DFT results

crystal, symmetry, method, remark, result
stannite Cu2ZnGeSe4, I-42m, HSE06, -, unit cell volume 353.8 Å³; number of formula units Z 2
trigonal TbDyO2(CN2), P3m1, r2SCAN, -, unit cell volume 97.86 Å³; number of formula units Z 1; volume per atom 13.98 Å³
rhombohedral LuAuF6, R-3, r2SCAN, doubtful: it relaxed to a cell whose proportions differ from the given one's by over 8%, "unit cell volume (hexagonal axes, Z = 3) 379.0 Å³"
orthorhombic Sr2LaNbO6, Amm2, LDA, -, unit cell volume (20 atoms) 334.4 Å³
TaWRu4Ag2, C2/m, r2SCAN, -, unit cell volume (Z = 2) 238.5 Å³; volume per atom 14.90 Å³
CsCl-type TiAl, -, LDA, -, unit cell volume 30.62 Å³; number of formula units Z 1
Fr2As3, Fmmm, PET-MAD-S 1.6 (machine-learned potential), -, unit cell volume (Z = 8) 1725 Å³
rhombohedral KNa4F5, R-3m, r2SCAN, -, unit cell volume (hexagonal axes) 399.0 Å³; number of formula units Z 3
trigonal PbHgSeTe, P3m1, PBEsol, -, unit cell volume 143.1 Å³; number of atoms in the cell 4
trigonal TaMoS2Te2, P3m1, rev-vdW-DF2, -, unit cell volume 261.9 Å³; number of formula units Z 2
orthorhombic ScZr2Ge3, Cmcm, r2SCAN, -, unit cell volume 452.6 Å³; number of atoms in the cell 24
Tb3Cr3Ge2Te2, P4mm, r2SCAN, -, unit cell volume 230.4 Å³; number of atoms in the cell 10
Sr2ZnSi3, Imm2, r2SCAN, -, unit cell volume (Z = 2) 275.0 Å³; volume per atom 22.92 Å³
Nb2PdS6, C2/m, r²SCAN+rVV10, -, unit cell volume 350.3 Å³; number of atoms in the cell 18
LaIr3, P63/mmc, r²SCAN+rVV10, -, unit cell volume (Z = 6) 439.0 Å³
cubic PbSn2, Fm-3m, PET-OMAD-S (machine-learned potential), -, unit cell volume 394.1 Å³; number of formula units Z 4
tetragonal Si3GeO8, P-4m2, rigid-ion Morse (force field), -, unit cell volume 215.1 Å³; number of formula units Z 1
orthorhombic Pd5Cu6Au, Immm, r2SCAN, -, unit cell volume 321.8 Å³; number of atoms in the cell 24
orthorhombic TaNiPd4Au4, Cmmm, r2SCAN, -, unit cell volume (Z = 2) 314.0 Å³
tetragonal AgCuCdSiS4, I-4, PBEsol, -, unit cell volume 319.7 Å³; number of atoms in the cell 16
monoclinic Ag3NiF6, P21/c, r²SCAN+U, -, unit cell volume 267.6 Å³; number of atoms in the cell 20
rhombohedral Bi6NpO12, R-3, HSE06, -, unit cell volume (hexagonal axes) 942.2 Å³; number of formula units Z 3
MnRhTe, F-43m, r2SCAN, -, unit cell volume (12 atoms) 231.4 Å³
orthorhombic TiTaSi2, Pmm2, PBEsol, -, unit cell volume (Z = 1) 59.46 Å³
tetragonal Ba4In2O, I41/amd, r²SCAN+rVV10, -, unit cell volume (28 atoms) 915.3 Å³
TiTaB2, Amm2, r2SCAN, -, unit cell volume (Z = 2) 86.96 Å³; volume per atom 10.87 Å³
monoclinic C6H12, P21/c, PET-OMat-S+D3(BJ) (machine-learned potential), -, unit cell volume 546.9 Å³; number of atoms in the cell 72
hexagonal IrAl3, P63/mmc, PBE, -, unit cell volume 124.6 Å³; number of formula units Z 2; volume per atom 15.58 Å³
monoclinic NaAg3O4, P2/m, r2SCAN, -, unit cell volume 104.1 Å³; number of atoms in the cell 8; volume per atom 13.01 Å³
tetragonal AcNiGe, P4/nmm, r2SCAN, -, unit cell volume (6 atoms) 137.2 Å³; volume per atom 22.87 Å³
trigonal YBiGaN3, P3m1, PET-OMAD-S (machine-learned potential), -, unit cell volume (Z = 1) 80.05 Å³
CaTaO3, R-3m, PBEsol, -, "unit cell volume (hexagonal axes, 15 atoms) 190.1 Å³"